DFT results

## Sc2ZrAs3 in Pnma
r2SCAN results
Sc 3d projected DOS at the Fermi level (states/eV per Sc atom): 0.29
Zr 4d projected DOS at the Fermi level (states/eV per Zr atom): 0.65
As 4s projected DOS at the Fermi level (states/eV per As atom): 0.003
As 4p projected DOS at the Fermi level (states/eV per As atom): 0.092

## ScGe2 in Cmcm
r2SCAN, from the optical spectrum results
ω_p,intra: 5.60 eV

## Sr2ThHfP4 in P2/m
r2SCAN+rVV10 results
R(450 nm): 31 %
R(550 nm): 39 %
R(633 nm): 40 %
R(650 nm): 40 %

## NbWCo4 in F-43m
r2SCAN results
V/N: 12.7 Å³/atom

## SnGe9 in Imm2
PBEsol results
transverse sound velocity v_t of the polycrystalline aggregate: 2.827 km s⁻¹
Debye temperature from elastic constants: 323.3 K

## YScPd4Ga2 in P-6m2
r2SCAN results
V/N: 17.8 Å³/atom

## ZrCdAl2 in P4/mmm
vdW-DF2 results
remark: without LO-TO splitting
ω_max(Γ): 262 cm⁻¹

## ZrTi2SnS8 in P3m1, chlorine incorporated on the sulfur sublattice (site 2 of 8), 1 in every 24 substituted
rVV10 results
substitutional energy: -0.47 eV

## Na2Cu2MnSe4 in C2/m
r2SCAN with spin–orbit coupling results
magnetocrystalline anisotropy constant: 0.54 MJ/m³
magnetic anisotropy energy (MAE): 0.61 meV per magnetic atom
magnetocrystalline anisotropy field μ₀H_A: 5.7 T
magnetic hardness parameter: 3.47
theoretical maximum energy product: 11 kJ/m³
spin magnetization: 0.24 T

## Mo2Cr3B4 in P21/c
r2SCAN results
44 component of the elastic stiffness tensor in Voigt notation: 191 GPa
55 component of the elastic stiffness tensor in Voigt notation: 186 GPa
66 component of the elastic stiffness tensor in Voigt notation: 241 GPa
15 component of the elastic stiffness tensor in Voigt notation: -14.0 GPa
25 component of the elastic stiffness tensor in Voigt notation: 7.7 GPa
35 component of the elastic stiffness tensor in Voigt notation: -54.8 GPa

## CuAs2O6 in C2/c
r2SCAN+U results
mean local plus induced spin moment per Cu atom: 1 μB

## Y3Ga4Al7 in C2/m
r2SCAN results
density of states at the Fermi level: 0.28 per eV per atom

## C12H18Cl3NO2Si2Ti in P-1
r2SCAN+rVV10 results
absolute value of the nuclear quadrupole coupling constant of titanium: 33.8 MHz
highest ν_NQR(Ti): 6.59 MHz

## ScMnIn5 in P4/mmm
r2SCAN results
mean Bader atomic volume of scandium: 13.3 Å^3
mean Bader atomic volume of manganese: 15.0 Å^3
mean Bader atomic volume of indium: 26.0 Å^3

## Fe4Ni3 in I4/mmm
r2SCAN results
unscreened free-electron (Drude) plasma energy: 6.43 eV
minimum unscreened plasma energy over polarizations: 6.03 eV
ħω of the lowest plasmon: 6.85 eV
−ε′/ε″ (633 nm): 0.23
solar absorptance of an opaque sample: 34 %
visible light transmission (VLT) through a 10 nm film: 22 %

## Zr2AlC MAX phase in P63/mmc
r2SCAN results
mean Bader atomic volume of zirconium: 14.5 Å^3
mean Bader atomic volume of aluminum: 26.1 Å^3
mean Bader atomic volume of carbon: 14.5 Å^3

## Sr2NiCu3As4 in P-4m2
r2SCAN results
real dielectric function ε_1(633 nm): -1.6
dielectric loss factor ε″ at 633 nm wavelength: 4.9

## Ca2Al2Hf2O9 in Pbcn, Hf on Al's site
r2SCAN with HSE06 band edges results
number of unpaired spins in charge state +1: 0.00
number of unpaired spins in charge state 0: 1
number of unpaired spins in charge state -1: 0.00
number of unpaired spins in charge state -2: 1
number of unpaired spins in charge state -3: 0.00

## Ag6Si in P4/mmm
LDA results
formation energy per atom: 0.08 eV atom⁻¹

## NbW2Mo8 in C2/m
r2SCAN results
V/N: 15.9 Å³/atom

## cubic YbHg(111) on top of trigonal BaMg2As2(0001)
r2SCAN+rVV10 with HSE06 band edges results
remark: this method failed a lab check: a barrier's change between two metals on one substrate
E_c − E_F at the interface: 0.37 eV
E_F − E_v at the interface: 1.20 eV

## Ta2Mn3Cu in P63/mmc
PBEsol+DMFT at 600 K with a fixed double counting results
magnetic-ion share of the DMFT DOS at the gap edge where that share is smaller (0 if gapless or if a wide band sets the gap): 0.00 %

## Ba7Bi3O2 in I4/mmm
r2SCAN+rVV10 results
11 component of the elastic stiffness tensor in Voigt notation: 69.2 GPa
12 component of the elastic stiffness tensor in Voigt notation: 24.7 GPa
13 component of the elastic stiffness tensor in Voigt notation: 26.3 GPa
33 component of the elastic stiffness tensor in Voigt notation: 50.8 GPa
44 component of the elastic stiffness tensor in Voigt notation: 17.9 GPa
66 component of the elastic stiffness tensor in Voigt notation: 24.1 GPa

## Rb2Nb6VCl18 in R-3
r2SCAN+U results
E_above_hull: 0.0 meV/atom
density ρ: 3.75 g/cc